- PdTeS [C2/m]: DFT-r2SCAN width of the hyperbolic region 0.68 eV, interband ε2 averaged over 800–2500 nm 17
- BaNi2O3 [I4_1/amd]: r2SCAN+U elastic shear modulus 40 GPa, Young modulus 109 GPa
- Y3Fe [Pnma]: DFT-r2SCAN average Fe spin magnetic moment within the atomic sphere 2.43 μ_B
- Ba3Ir2Zn7 [I4/mmm]: DFT-r2SCAN (remark: metallic, and in good metals electrons carry most of the heat) ratio of bulk modulus to shear modulus 2.77, P-wave velocity VP 3.31 km s⁻¹, transverse acoustic velocity 1.63 km s⁻¹, average elastic wave velocity vm 1.83 km s⁻¹, Debye temperature 183 K, amorphous limit of the lattice thermal conductivity 0.41 W m-1 K-1
- amorphous Ge36As34Te30: r2SCAN+rVV10 (remark: a learned potential made the glass) volumetric mass density 5.224 g/cm^3, Young modulus 30.7 GPa, average coordination number 3.07, average bond distance 2.574 angstrom, per-atom formation energy 0.0901 eV per atom
- Au6InAl3 [P21/m]: DFT-r2SCAN worst-axis resistivity scaling figure of merit ρ0 × λ 22.9 ×10⁻¹⁶ Ω m²
- Pt4I3Br5 [P1]: DFT-r2SCAN mean clamped-ion dielectric constant 6.575, static refractive index n(0) averaged over directions 2.564
- La2Mg4NiIr [Amm2]: DFT-r2SCAN electric field gradient Vzz at Ni 5.11 ×10²¹ V/m², asymmetry parameter of the electric field gradient at Ni 0.63, magnitude of the Ni quadrupole coupling constant 20.0 MHz, highest-frequency Ni NQR line 10.6 MHz
- Ba2CaSnSeS3 [Pm]: DFT-PBEsol electron effective mass m* 0.43 m_0
- Sr4PtO6(01-12) surface [R-3c], terminated by half a layer of Sr, with O beneath: DFT-r2SCAN surface energy 1.30 J/m²
- Zr2RhAu6 [C2/m]: DFT-PBEsol lowest zone-centre optic mode frequency (negative when imaginary) 66.34 cm-1
- Ga2Te2S [Cc]: DFT-HSE06 computed Eg 2.25 eV
- Ca2Au2Ga3Al [Cm], under 2 GPa pressure: DFT-r2SCAN lattice parameter along the a axis 10.24 angstrom, b 4.440 angstrom, c 6.734 angstrom, ρ_calc 7.707 g/cm^3, average nearest-neighbor distance 2.709 angstrom, minimum distance from Au to its nearest neighbors 2.625 angstrom
- ZnInGaO4 [R3m], N on O's site, site 3a at 0 0 0.1: DFT-HSE06 full width at half maximum of the emission band at room temperature for hole capture at charge -1 0.60 eV
- SrPtAs2 [P2/m]: DFT-r2SCAN density of states at the Fermi level 0.11 per eV per atom
- Tb4Sb3 [I-43d]: r2SCAN+rVV10 mean Bader charge on terbium atoms 1.37 e, mean Bader charge on antimony atoms -1.83 e